1. tetragonal intermetallic Pt$_{5}$Pd [P4/mmm, no. 123]: GGA-PBEsol volume per atom 14.9 Å3/atom